DFT results

DFT-r2SCAN run on As2BiP3Y6 (No. 5) finished: cell volume (Z = 2) = 596.9 Å³
DFT-PBE run on CN2Ta3 (No. 38) finished: volume of the conventional unit cell = 139.7 Å³, number of atoms in the cell = 12, volume per atom = 11.65 Å³
DFT-r2SCAN run on Ag5Cu2In3 (No. 6) finished: cell volume V = 184.7 Å³, number of formula units Z = 1
r2SCAN+SOC run on MoSi2 (No. 62) finished: conventional cell volume = 168.9 Å³, number of atoms in the cell = 12